Calculated properties

We ran r2SCAN+rVV10, harmonic on Sc2Ta4O2Se11 (P-1) and found that its upper-to-lower edge frequency ratio of the lowest phonon band gap from dispersion-corrected r2SCAN (1 if no gap) is 2.2, its zero-point vibrational energy (ZPVE) from the r2SCAN meta-GGA is 33.4 meV per atom and its vibrational entropy S_vib at 298 K (r2SCAN) is 665 J/(mol K).